formula & symmetry & theory & result \\
\hline
orthorhombic strontium peroxide (SrO₂) & Immm, No. 71 & r2SCAN+rVV10 & volume of the conventional unit cell (6 atoms) 90.00 Å³; volume per atom 15.00 Å³ \\
tetragonal MgZrCu & P4/nmm, No. 129 & r2SCAN & cell volume 111.8 Å³; number of atoms in the cell 6 \\
tetragonal sodium tetrafluoroborate (NaBF₄) & P4̄, No. 81 & r2SCAN & cell volume 143.4 Å³; number of atoms in the cell 12 \\
CaAgP & P63/mmc & HISS & volume of the unit cell 125.9 Å³; number of formula units Z 2 \\
tetragonal BaAl₂HfO₆ & P4/mmm, No. 123 & MACE-MPA-0 (machine-learned potential) & unit cell volume (Z = 1) 108.4 Å³ \\
hexagonal Zr₆P₂N & P6̄2m, No. 189 & r2SCAN & conventional cell volume 156.7 Å³; number of formula units Z 1 \\
monoclinic Pb₃SnTi₂O₉ & Cm, No. 8 & r2SCAN & volume of the conventional unit cell 391.5 Å³; number of atoms in the cell 30 \\
HfNF & R-3m & HSE06 & conventional cell volume (hexagonal axes) 270.7 Å³; number of atoms in the cell 18; volume per atom 15.04 Å³ \\
trigonal Rb₃Hg₂F₉ & P3̄m1, No. 164 & r2SCAN & unit cell volume 257.6 Å³; number of atoms in the cell 14; volume per atom 18.40 Å³ \\
Cd3BeSe4 & R3m & r2SCAN+rVV10 & cell volume (hexagonal axes) 611.4 Å³; number of atoms in the cell 24 \\
orthorhombic bismuth oxysulfide (Bi₂O₂S) & Pnnm, No. 58 & r2SCAN & volume of the unit cell (10 atoms) 180.5 Å³ \\
CuRhAl2 & P4/mmm & r2SCAN & cell volume (4 atoms) 52.47 Å³ \\
WCo2 & P-3m1 & PET-OMat-S (machine-learned potential) & unit-cell volume 37.64 Å³; number of atoms in the cell 3 \\
Cu2VTe3 & P21/m & r2SCAN+rVV10 & unit cell volume (12 atoms) 284.4 Å³; volume per atom 23.70 Å³ \\
Sc10C3O8 & P-1 & r2SCAN & unit-cell volume (Z = 1) 249.9 Å³; volume per atom 11.90 Å³ \\
rhombohedral CoNiSi₄ & R3̄m, No. 166 & PET-OMat-S (machine-learned potential) & cell volume (hexagonal axes) 233.2 Å³; number of atoms in the cell 18 \\